Computed values

## Rh4Ir5Pt (C2/m)
DFT (r2SCAN) results
unscreened plasma energy of free electrons: 7.72 eV
least unscreened plasma energy over polarisations: 7.03 eV
plasmonic quality −ε1/ε2 at 633 nm: 0.85
sunlight absorbed by an opaque piece: 18 %
daylight through a 10 nm film: 9 %
width of hyperbolic range: 0.00 eV

## MgGa (I41/a)
DFT (r2SCAN) results
unscreened plasma energy of free electrons: 4.98 eV
least unscreened plasma energy over polarisations: 4.02 eV
lowest plasmon: 13.37 eV
plasmonic quality −ε1/ε2 at 633 nm: 0.32
sunlight absorbed by an opaque piece: 28 %
daylight through a 10 nm film: 9 %

## LiFePt6 (Fm-3m)
DFT (r2SCAN) results
unscreened plasma energy of free electrons: 5.95 eV
lowest plasmon: 22.57 eV
plasmonic quality −ε1/ε2 at 633 nm: 0.53
sunlight absorbed by an opaque piece: 28 %
daylight through a 10 nm film: 14 %
mean interband ε2 from 800 to 2500 nm: 53

## FeNi4 (Immm)
DFT (r2SCAN) results
unscreened plasma energy of free electrons: 6.56 eV
least unscreened plasma energy over polarisations: 6.13 eV
lowest plasmon: 11.62 eV
plasmonic quality −ε1/ε2 at 633 nm: 0.37
sunlight absorbed by an opaque piece: 30 %
daylight through a 10 nm film: 17 %